{"compound": "intermetallic PtInPb", "space_group": "Imma, #74", "method": "DFT (LDA)", "cell volume (12 atoms) [Å³]": 258.5, "volume per atom [Å³]": 21.54}